Simulation summary

Crystal; Space group; Case; Method; Remark; Result
CB4Cl6O; R3m, rhombohedral; external pressure of 4.5 GPa; r2SCAN+D3(BJ); -; frequency of the lowest Γ-point optical mode (negative values denote imaginary frequencies) 44.23 cm^-1
CIF3; Cmce, orthorhombic; -; r2SCAN meta-GGA; -; high-frequency dielectric constant ε_∞ (r2SCAN) 2.49
Bi2GeO5; Cmc2_1, orthorhombic; Ge-on-Bi antisite; r2SCAN with HSE06 band edges; -; "(3+/+) transition level above the valence band 0.76 eV; (3+/+) transition level below the conduction band 3.00 eV; (+/-) transition level above the valence band 2.36 eV; (+/-) transition level below the conduction band 1.40 eV"
IrCoGe2; Pmc2_1, orthorhombic; -; DFT (PBEsol); -; frequency of the lowest Γ-point optical mode (negative values denote imaginary frequencies) 95.72 cm^-1
C12H11NO2S; P-1; -; r2SCAN+rVV10; -; "E_above_hull 324 meV atom⁻¹; cohesive energy (E_coh) 4.91 eV/atom; ρ_calc 1.39 g/cm^3"
HgCu2SiTeS3; Cm, monoclinic; -; HSE06 hybrid DFT; -; calculated bandgap 1.21 eV
glassy aluminum titanium hafnium oxide (Ti/(Al+Ti+Hf) = 0.3, Hf/(Al+Ti+Hf) = 0.25); -; -; r2SCAN+rVV10; a learned potential made the glass; "c_v (harmonic, 100 K) 0.166 kJ/(kg K); c_v (harmonic, 150 K) 0.272 kJ/(kg K); c_v (harmonic, 200 K) 0.361 kJ/(kg K); c_v (harmonic, 250 K) 0.431 kJ/(kg K); c_v (harmonic, 300 K) 0.484 kJ/(kg K); c_v (harmonic, 400 K) 0.555 kJ/(kg K)"
cubic BN; -; N vacancy neighboring S substituting for N; PBE0; S_N–v_N can rearrange into a lower defect; (2+/+) double donor level above the valence band 3.67 eV